Crystal & Space group & Theory & Result \\
\hline
V4AuC2As & P-6m2 & r²SCAN & unit cell volume 96.96 Å³; number of atoms in the cell 8 \\
Rb2KNpO5 & Immm & r²SCAN & unit cell volume (Z = 2) 350.1 Å³ \\
ordered MgSnS1.5Se0.5 & Cm & SevenNet-l3i5 (machine-learned potential) & unit cell volume 362.8 Å³; number of atoms in the cell 16 \\
SrLa3Te4 & Cmmm & r²SCAN & unit cell volume 557.0 Å³; number of formula units Z 2 \\
VHfS4 & I-4 & r²SCAN & unit cell volume 321.0 Å³; number of formula units Z 2 \\
BaLa8 & C2/m & r2SCAN+rVV10 & unit cell volume (54 atoms) 2090 Å³ \\
Ni12InSi3 & P4/mmm & r²SCAN & unit cell volume 175.1 Å³; number of atoms in the cell 16 \\
KAlTe2 & Immm & SCAN+rVV10 & unit cell volume 611.1 Å³; number of formula units Z 4 \\
h-boron nitride & - & LDA & unit cell volume (4 atoms) 34.38 Å³ \\
Ir7In & Fm-3m & SOGGA & unit cell volume 462.5 Å³; number of formula units Z 4 \\
Sc4CS3 & Cmmm & GGA-PBEsol & unit cell volume 255.4 Å³; number of atoms in the cell 16 \\
SnSi2Ge3 & C222 & PET-MAD-S 1.6 (machine-learned potential) & unit cell volume (Z = 4) 567.0 Å³; volume per atom 23.63 Å³ \\